Calculated properties

orthorhombic Mg5Pd6Bi [Cmmm, orthorhombic]; r2SCAN; average Bader volume per Mg atom 5.7 Å³; average Bader volume per Pd atom 24.8 Å³; average Bader volume per Bi atom 22.4 Å³
tetragonal LiAg5Br8 [I-4, tetragonal]; r²SCAN+rVV10; average Bader volume per Li atom 4.0 Å³; average Bader volume per Ag atom 18.9 Å³; average Bader volume per Br atom 31.4 Å³